Calculated properties

GGA-PBEsol gives cubic BAs (F-43m) (at 5 GPa) a unit-cell edge length a of 4.728 Å, a D_calc of 5.388 g/cc, a mean nearest-neighbour (NN) spacing of 2.047 Å, a minimum distance from As to its nearest neighbors of 2.047 Å, a first-shell As bond distance (max.) of 2.047 Å and a (V − V_0)/V_0 of -3.257 %. Experimentally, BAs (F-43m) at ambient pressure has a = 4.777 Å and a density of 5.22 g/cm³.